Calculated properties

1. InCo2Dy (Pmma): r2SCAN meta-GGA unit cell volume (Z = 2) 143.9 Å³
2. LaYHgZn (F-43m): r2SCAN meta-GGA unit cell volume (16 atoms) 422.6 Å³